Task: estimate the r²SCAN result for Ho3NSe3 in C2/c.
Answer: shear modulus 38.3 GPa, Young's modulus 97.1 GPa, Poisson ratio 0.27, density 7.41 g/cm³, hydrostatic bulk modulus 68.6 GPa and universal anisotropy index 0.40

Q: What does r²SCAN give for PrPtGa in Pnma?
A: The shear modulus is 28.4 GPa, the Young's modulus is 78.4 GPa, the Poisson ratio is 0.38, the density is 10.6 g/cm³, the hydrostatic bulk modulus is 105 GPa and the universal anisotropy index is 0.60.

Q: What does r2SCAN shifted to the HSE06 gap give for Li4YSbO6 in C2?
A: The refractive index at long wavelengths is 1.80, the electronic permittivity is 3.23, the refractive index at 589 nm is 1.82, the birefringence at long wavelengths is 0.042, the birefringence at 589 nm is 0.044 and the Abbe number is 46.

Task: estimate the r²SCAN result for NaCaB5O9 in P2_1/c.
Answer: elastic constant (C46) 6.9 GPa

Task: estimate the HISS result for spinel cadmium indium sulfide (r2SCAN-optimized structure).
Answer: calculated band gap 2.76 eV
Measurements on CdIn2S4 (Fd-3m) find a band gap of 2.2 eV (spinel, 298 K, indirect).

Q: What does r²SCAN give for Hf2ZnGe in P2_1/m?
A: The electrons per atom (filled shells, Ge 4p) is 3.4 and the band centre from the Fermi level (filled shells, Ge 4p) is -3.28 eV.

Q: What does r²SCAN give for Si on Hf's site next to Sr on Hf's site in HfO2 in Pca21 (remark: some electrons of Si_Hf–Sr_Hf(-4) may be the host's own)?
A: The binding energy (positive if they attract) (Si_Hf(-2) + Sr_Hf(-2) → Si_Hf–Sr_Hf(-4)) is -0.10 eV.

Q: What does r²SCAN give for P_Ge or P_Si substitutional defect at the NiSi0.5Ge0.5(010)/Si0.5Ge0.5(001) interface (areal density 0.81 × 10¹⁴ cm⁻²) (remark: an idealized interface; this method failed its lab check)?
A: The shift of the electron barrier (doped less clean) is -0.01 eV.

Task: estimate the r²SCAN result for Sc4Ni3Cu in P4/mmm.
Answer: wavelength (dip in reflectance) 560 nm and reflectance (dip in reflectance) 31 %

Task: estimate the r2SCAN+rVV10 result for Sr2MgP2 in Cmc2_1.
Answer: electrons per atom (filled shells, P 3p) 5.0 and band centre from the valence band top (filled shells, P 3p) -1.35 eV

Task: estimate the r²SCAN result for ScHfB4 in Immm.
Answer: nearest neighbours (B–B) 1.81 Å, nearest neighbours (Sc–B) 2.51 Å and nearest neighbours (Hf–B) 2.52 Å

Q: What does SevenNet-0 (machine-learned potential) give for melilite-type Sr2ZnGe2OS6?
A: The shear modulus (Hill average) is 19.43 GPa, the Young's modulus (Hill average) is 50.26 GPa, the elastic constant C11 is 70.30 GPa, the elastic constant C12 is 29.96 GPa, the elastic constant C13 is 24.64 GPa and the elastic constant C33 is 66.75 GPa.

Q: What does r²SCAN give for Gd4O4(BO3)Cl in P2_1/c?
A: The electrons per atom (filled shells, Gd 5d) is 1.2, the band centre from the valence band top (filled shells, Gd 5d) is -2.27 eV, the electrons per atom (filled shells, Gd 4f) is 7.1, the band centre from the valence band top (filled shells, Gd 4f) is -2.19 eV, the electrons per atom (filled shells, B 2p) is 1.0 and the band centre from the valence band top (filled shells, B 2p) is -4.62 eV.

Task: estimate the r²SCAN result for the (101) surface of FeCrTeO6 in P42nm.
Answer: surface energy 1.43 J/m²

Task: estimate the HSE06 result for BaCdAsF in P4/nmm.
Answer: calculated band gap 1.65 eV

Task: estimate the r²SCAN result for Eu(SO4)(OH) in P2_1/c.
Answer: bulk over shear modulus 2.41, longitudinal sound speed 5.03 km/s, transverse sound speed 2.60 km/s, mean sound speed 2.91 km/s, Debye temperature 387 K and minimum lattice thermal conductivity 1.1 W/(m K)